* Co$_3$IrSe$_8$ (cobalt iridium selenide) [C2/m, No. 12], 193Ir Mössbauer spectroscopy: r2SCAN+rVV10 isomer shift against Ir metal (Ir) -0.28 mm/s
* La-Ir-Pd compound La$_6$IrPd$_3$ [P2$_1$/c, No. 14], 193Ir Mössbauer spectroscopy: DFT (r2SCAN) isomer shift against Ir metal (Ir) 3.92 mm/s